Simulation summary

At the r2SCAN level, La2TiIr3Ge4 (space group P-4m2) shows an energy above hull of 74 meV/atom, a cohesive energy of 5.78 eV/atom, a states at Fermi level of 0.68 per eV per atom, an unenhanced Sommerfeld coefficient of 16.0 mJ/(mol K²), a density of 10.31 g/cm³ and a formation energy with spin-orbit coupling of -0.830 eV/atom. At the r2SCAN level, SrMg9Ga3 (space group C2/m) shows an energy above hull of 42 meV/atom, a cohesive energy of 2.12 eV/atom, a states at Fermi level of 0.38 per eV per atom, an unenhanced Sommerfeld coefficient of 11.6 mJ/(mol K²) and a density of 2.98 g/cm³. According to r2SCAN, PdCaSr₃ (space group #12) has an energy above hull of 29 meV/atom, a cohesive energy of 2.60 eV/atom, a states at Fermi level of 0.62 per eV per atom, an unenhanced Sommerfeld coefficient of 7.35 mJ/(mol K²) and a density of 3.14 g/cm³. According to r2SCAN, Sn₈IrCa₄ (space group #25) has an energy above hull of 115 meV/atom, a cohesive energy of 3.65 eV/atom, a states at Fermi level of 0.51 per eV per atom, an unenhanced Sommerfeld coefficient of 15.6 mJ/(mol K²), a density of 6.22 g/cm³ and a formation energy with spin-orbit coupling of -0.456 eV/atom. According to r2SCAN, HfZrTiNi2Pd2As4 (space group Pm) has an energy above hull of 16 meV/atom, a cohesive energy of 4.98 eV/atom, a states at Fermi level of 0.18 per eV per atom, an unenhanced Sommerfeld coefficient of 4.6 mJ/(mol K²), a density of 8.60 g/cm³ and a formation energy with spin-orbit coupling of -0.825 eV/atom. According to r2SCAN, GaCr₄Ta (space group #216) has an energy above hull of 279 meV/atom, a cohesive energy of 3.96 eV/atom, a states at Fermi level of 0.39 per eV per atom, an unenhanced Sommerfeld coefficient of 5.58 mJ/(mol K²), a density of 9.74 g/cm³ and a formation energy with spin-orbit coupling of 0.159 eV/atom. At the r2SCAN level, ZnNiMg₁₄ (space group #187) shows an energy above hull of 74 meV/atom, a cohesive energy of 1.85 eV/atom, a states at Fermi level of 0.33 per eV per atom, an unenhanced Sommerfeld coefficient of 12.6 mJ/(mol K²) and a density of 2.35 g/cm³. According to r2SCAN, Cu₂ScSi₂ (space group #139) has an energy above hull of 0.0 meV/atom, a cohesive energy of 4.76 eV/atom, a states at Fermi level of 0.20 per eV per atom, an unenhanced Sommerfeld coefficient of 2.40 mJ/(mol K²) and a density of 5.23 g/cm³.